- RbNaSiO3 (P21): a learned potential, harmonic, on a structure that the potential relaxed and DFT didn't zero-point energy by a learned potential 70.9 meV per atom, vibrational entropy at 298 K by a learned potential 137.4 J/(mol K)
- CsIr2Si2 (I4/mmm): r2SCAN, harmonic, at constant volume harmonic heat capacity at 298 K by r2SCAN 112.5 J/(mol K)
- Li2FeIO6 (R-3): PBEsol, harmonic, at constant volume harmonic heat capacity at 298 K by PBEsol 192 J/(mol K)
- LiMg2Ag3 (P-3m1): PBEsol mean linear thermal expansion coefficient at 300 K 22.99 10⁻⁶/K, mean Grüneisen parameter at 300 K 1.949, heat capacity at constant pressure at 300 K 146.40 J/(mol K), entropy at 298.15 K 222.84 J/(mol K)
- CsRb3Pd2C4 (Cm): PET-OMAD-S (machine-learned potential) mean linear thermal expansion coefficient at 300 K 24.51 10⁻⁶/K, mean Grüneisen parameter at 300 K 1.356, heat capacity at constant pressure at 300 K 218.4 J/(mol K), entropy at 298.15 K 371.1 J/(mol K)
- CaCN2 (R-3m): PET-OMAD-S (machine-learned potential) lowest optical phonon at the zone centre (negative if imaginary) 245.0 cm⁻¹, mean linear thermal expansion coefficient at 300 K 8.443 10⁻⁶/K, thermal expansion coefficient across the c axis at 300 K 9.238 10⁻⁶/K, thermal expansion coefficient along the c axis at 300 K 6.854 10⁻⁶/K, mean Grüneisen parameter at 300 K 0.836, heat capacity at constant pressure at 300 K 69.36 J/(mol K); vs lab value: heat capacity = 83.2 J/(mol K) (F5_1, 298 K)
- AlGaN2 (R-3m): PBEsol lowest optical phonon at the zone centre (negative if imaginary) 195.6 cm⁻¹, mean linear thermal expansion coefficient at 300 K 8.814 10⁻⁶/K, thermal expansion coefficient across the c axis at 300 K 8.819 10⁻⁶/K, thermal expansion coefficient along the c axis at 300 K 8.803 10⁻⁶/K, mean Grüneisen parameter at 300 K 1.927, heat capacity at constant pressure at 300 K 73.72 J/(mol K)
- matlockite (PbFCl) (P4/nmm): PBEsol entropy at 298.15 K 118.05 J/(mol K); vs lab value: standard entropy = 121.8 J/(mol K) (298 K)